DFT results

GGA-PBEsol run on V2SeS (Pmmn) finished: conventional cell volume = 112.6 Å³, number of formula units Z = 2, volume per atom = 14.08 Å³
vdW-DF3-opt2 run on VRu₂Zn (No. 123) finished: conventional cell volume = 53.23 Å³, number of formula units Z = 1, volume per atom = 13.31 Å³
MACE-MPA-0 (machine-learned potential) run on Mg4ZnS2Se3 (Imm2) finished: conventional cell volume = 498.2 Å³, number of formula units Z = 2, volume per atom = 24.91 Å³
PET-OMat-S (machine-learned potential) run on InGa₃P₂As₂ (No. 38) finished: conventional cell volume = 379.4 Å³, number of formula units Z = 2
r²SCAN run on MnSe (No. 225) finished: conventional cell volume = 163.6 Å³, number of atoms in the cell = 8
SOGGA run on RuRh (No. 59) finished: conventional cell volume = 53.14 Å³, number of formula units Z = 2, volume per atom = 13.28 Å³
AM05 run on Y₂C (No. 194) finished: conventional cell volume (Z = 2) = 136.0 Å³, volume per atom = 22.67 Å³
r²SCAN+rVV10 run on V₃Te₄ (No. 12) finished: conventional cell volume (14 atoms) = 334.2 Å³
vdW-DF3-opt1 run on PtO (P42/mmc) finished: conventional cell volume (Z = 2) = 51.37 Å³, volume per atom = 12.84 Å³
r²SCANh run on Ba₂BiO₃I (No. 1) finished: conventional cell volume = 203.9 Å³, number of atoms in the cell = 7
DFT-LDA run on Sn3GeO8 (Cmmm) finished: conventional cell volume = 264.8 Å³, number of formula units Z = 2
DFT-LDA run on AgAsSnS₄ (No. 74) finished: conventional cell volume = 589.8 Å³, number of atoms in the cell = 28
HSE12s run on Mg₂Sc₂Ag₃Zn (No. 115) finished: conventional cell volume = 152.8 Å³, number of atoms in the cell = 8, volume per atom = 19.10 Å³
r²SCAN run on Y₂CoRhZn (No. 44) finished: conventional cell volume = 192.3 Å³, number of formula units Z = 2
GGA-PBEsol run on La₈Ge₃Se₅ (No. 166) finished: conventional cell volume (hexagonal axes, Z = 3) = 1360 Å³, volume per atom = 28.33 Å³
GGA-PBEsol run on Ti₂Au₂CuZnAl₂ (No. 115) finished: conventional cell volume (Z = 1) = 121.5 Å³